crystal, theory, remark, result
Ir on InGaAs2(110), r2SCAN with HSE06 band edges, this method failed a lab check: a barrier's change between two contacts on one III–V crystal; this method failed a lab check: a barrier's change between two nitrides or other such compounds on Si or Ge, Schottky barrier to the conduction band -0.20 eV; Schottky barrier to the valence band 0.72 eV
RuB2 on β-Ga2O3(010), r2SCAN with HSE06 band edges, this method failed its lab check, Schottky barrier to the conduction band 0.31 eV; Schottky barrier to the valence band 3.88 eV
cubic YRh2(110)/orthorhombic La4O4Se3(110) interface, r2SCAN+rVV10 with HSE06 band edges, this method failed a lab check: a barrier's change between two metals on one substrate, Schottky barrier to the conduction band 1.14 eV; Schottky barrier to the valence band 1.08 eV
CuAu(101)–YPO4(100) (zircon type) interface, r2SCAN+rVV10 with HSE06 band edges, -, Schottky barrier to the conduction band 3.70 eV
Hf on BAs(110), r2SCAN with HSE06 band edges, this method failed a lab check: a barrier's change between two contacts on one III–V crystal; this method failed a lab check: a barrier's change between two nitrides or other such compounds on Si or Ge, Schottky barrier to the conduction band 1.08 eV; Schottky barrier to the valence band 0.679 eV
Fm-3m Au(100) on Fm-3m RbCl(100), r2SCAN+rVV10 with HSE06 band edges, this method failed a lab check: a barrier's change between two metals on one substrate, Schottky barrier to the conduction band 3.12 eV; Schottky barrier to the valence band 3.17 eV
cubic Na(110)/orthorhombic LaRhO3(110) interface, r2SCAN+rVV10 with HSE06 band edges, this method failed a lab check: a barrier's change between two metals on one substrate, Schottky barrier to the conduction band 0.328 eV; Schottky barrier to the valence band 1.82 eV
"rhombohedral Ni3S2(01-12)/trigonal BaZnO2(10-12) interface, fit 2", r2SCAN+rVV10 with HSE06 band edges, this method failed a lab check: a barrier's change between two metals on one substrate, Schottky barrier to the conduction band 1.02 eV; Schottky barrier to the valence band 2.96 eV
amorphous Si0.8La0.2O1.9 on monolayer MoTe2, r2SCAN with hybrid band edges, a learned potential made the glass; this method failed its lab check, conduction band offset (barrier for electrons) 2.299 eV; valence band offset (barrier for holes) 4.497 eV
P6/mmm YCu5(10-10) on Fd-3m Ge(100), r2SCAN+rVV10 with HSE06 band edges, this method failed a lab check: a barrier's change between two metals on one substrate, Schottky barrier to the conduction band 0.625 eV; Schottky barrier to the valence band 0.0461 eV
hexagonal AlB2(10-12)/tetragonal Cu2HgSiTe4(001) interface, r2SCAN+rVV10 with HSE06 band edges, this method failed a lab check: a barrier's change between two metals on one substrate, Schottky barrier to the conduction band 0.0107 eV; Schottky barrier to the valence band 0.683 eV
Pt(111)–HfGeO4(112) (scheelite type) interface, r2SCAN+rVV10 with HSE06 band edges, -, Schottky barrier to the conduction band 3.28 eV